Simulation summary

DFT (r2SCAN) run on Rh4Pd5Si4 (I4/m) finished: plasma frequency = 3.32 eV, √⟨v_F²⟩ = 3.22 ×10⁵ m/s, ρ_0 × λ = 15.7 ×10⁻¹⁶ Ω m², ω_p,min = 3.12 eV, largest intraband plasma frequency = 3.69 eV, product of resistivity and electron mean free path along the most favourable axis = 12.4 ×10⁻¹⁶ Ω m²
r²SCAN+SOC run on BaAu2SnSeS3 (No. 1) (remark: The undoped crystal's own electrons and holes change the coefficient by 10 μV/K or more up to 10¹⁸ per cm³ at 900 K, and the second set's often at heavier doping and lower temperature too. Those values hang on the gap, and on giving electrons and holes the same relaxation time. r2SCAN usually makes a gap too narrow. HSE06 gives these bands a gap of 1.42 eV) finished: undoped electrical conductivity over relaxation time along the best-conducting direction at 600 K = 0.00031 ×10¹⁸ per Ω m s, undoped electrical conductivity over relaxation time along the best-conducting direction at 900 K = 0.013 ×10¹⁸ per Ω m s, σ/τ (no doping, second principal direction, T = 600 K) = 0.00024 ×10¹⁸ per Ω m s, σ/τ (no doping, second principal direction, T = 900 K) = 0.0097 ×10¹⁸ per Ω m s, lowest principal conductivity over scattering time at 600 K without doping = 0.00023 ×10¹⁸ per Ω m s, lowest principal conductivity over scattering time at 900 K without doping = 0.0094 ×10¹⁸ per Ω m s
r²SCAN+SOC run on BaCuScSe3 (No. 63) (remark: The undoped crystal's own electrons and holes change the coefficient by 10 μV/K or more up to 10¹⁸ per cm³ at 900 K, and the second set's often at heavier doping and lower temperature too. Those values hang on the gap, and on giving electrons and holes the same relaxation time. r2SCAN usually makes a gap too narrow. HSE06 gives these bands a gap of 1.37 eV) finished: thermopower S (undoped, a direction, 600 K) = -63 μV K⁻¹, thermopower S (undoped, a direction, 900 K) = -116 μV K⁻¹, S_b (undoped, 600 K) = -175 μV K⁻¹, S_b (undoped, 900 K) = -143 μV K⁻¹, undoped thermopower at 600 K with ∇T along c = 240 μV K⁻¹, undoped thermopower at 900 K with ∇T along c = 208 μV K⁻¹
DFT (r2SCAN) run on FeAu2Al2 (No. 139) finished: formation enthalpy = -0.29 eV per atom
hybrid DFT (HSE06) run on zircon-type TbAsO4, holes in the valence band finished: S at carrier concentration 1e+18 cm⁻³ and T = 300 K = 762 μV K⁻¹, S at carrier concentration 1e+19 cm⁻³ and T = 300 K = 564 μV K⁻¹, S at carrier concentration 1e+20 cm⁻³ and T = 300 K = 368 μV K⁻¹, S at carrier concentration 1e+21 cm⁻³ and T = 300 K = 183 μV K⁻¹
DFT (r2SCAN) run on Fe2MnSn (I4mm) finished: 11 component of the elastic stiffness tensor in Voigt notation = 158 GPa, 12 component of the elastic stiffness tensor in Voigt notation = 91.8 GPa, 13 component of the elastic stiffness tensor in Voigt notation = 89.7 GPa, 33 component of the elastic stiffness tensor in Voigt notation = 154 GPa, 44 component of the elastic stiffness tensor in Voigt notation = 46.3 GPa, 66 component of the elastic stiffness tensor in Voigt notation = 98.8 GPa
DFT (r2SCAN) run on La2PdCuZn4 (Amm2) finished: average QTAIM charge of La = 1.37 e, average QTAIM charge of Pd = -1.04 e, average QTAIM charge of Cu = -0.64 e, average QTAIM charge of Zn = -0.27 e
DFT (r2SCAN) run on La6CN2F3 (No. 12) finished: hyperbolic bandwidth = 0.00 eV, mean imaginary dielectric constant ε₂ due to interband transitions at wavelengths of 800 to 2500 nm = 23
DFT (r2SCAN) run on Sr3In4Pb (No. 63) finished: formation enthalpy = -0.63 eV per atom
HSE06+D3(BJ) run on TiPt2S3Se3 (No. 156), -4.5% biaxial strain parallel to (0001), zero out-of-plane strain (remark: doubtful) finished: computed electronic band gap = 0.29 eV
hybrid DFT (HSE06) run on C17H13Cl2NO4 (No. 2) finished: computed smallest direct band-gap energy E_g,dir = 3.46 eV, computed band gap including spin-orbit coupling = 3.41 eV
DFT (r2SCAN) run on LiZn2ReN4 (No. 31) finished: E above hull = 0.0 meV atom⁻¹, cohesive energy per atom = 4.29 eV per atom, calculated density = 6.54 g/cm3, E_form (SOC) = -0.381 eV per atom
BEEF-vdW run on ZrWGeSi3 (No. 99) finished: cell volume per atom = 15.4 Å^3/atom
r²SCAN+SOC run on cubic CsPbF3 (Pm-3m), holes finished: S at carrier concentration 1e+18 cm⁻³ and T = 300 K = 356 μV K⁻¹, S at carrier concentration 1e+19 cm⁻³ and T = 300 K = 171 μV K⁻¹, S at carrier concentration 1e+20 cm⁻³ and T = 300 K = 51 μV K⁻¹
DFT (r2SCAN) run on Ca2RhSbO6 (P21/c), at 600 K finished: phonon thermal conductivity = 3.6 W/m-K, lattice contribution to thermal conductivity in the isotopically pure limit = 3.6 W/m-K, polycrystalline lattice thermal conductivity (100 nm grain size) = 3.0 W/m-K, phonon thermal diffusivity = 1.1 mm²/s, volumetric heat capacity at constant volume = 3.29 MJ/(m³ K), heat-capacity-weighted anharmonic phonon linewidth as a percentage of frequency = 4.4
r²SCAN+rVV10 run on C14H9ClN2 (No. 4) finished: minimum carbon–hydrogen bond distance d_min = 1.08 Å, minimum carbon–nitrogen bond distance d_min = 1.31 Å, NN C–C separation = 1.37 Å, minimum carbon–chlorine bond distance d_min = 1.73 Å